{"formula": "tetragonal Pd5PbP", "sg": "P4/mmm", "xc": "DFT (PBEsol)", "unit-cell volume [Å³]": 110.2, "number of formula units Z": 1}
{"formula": "cubic CsAt", "sg": "Pm-3m", "xc": "r2SCAN+rVV10", "unit-cell volume (Z = 1) [Å³]": 99.92, "volume per atom [Å³]": 49.96}